Simulation summary

crystal; space group; theory; result
Hf2Pd2GaBi; I-42d; r2SCAN; "elastic constant (C11) 182 GPa; elastic constant (C12) 102 GPa; elastic constant (C13) 99.0 GPa; elastic constant (C33) 182 GPa; elastic constant (C44) 65.9 GPa; elastic constant (C66) 66.2 GPa"
YMn₄S₈; R3̄m, No. 166; r2SCAN; "elastic constant (C11) 96.0 GPa; elastic constant (C12) 41.7 GPa; elastic constant (C13) 27.9 GPa; elastic constant (C33) 73.1 GPa; elastic constant (C44) 25.4 GPa; elastic constant (C14) -3.3 GPa"